{"formula": "W3Zr4", "sg": "No. 191", "xc": "r²SCAN", "Zr 4d PDOS at EF (states/eV/Zr atom)": 0.83, "W 5d PDOS at EF (states/eV/W atom)": 0.55}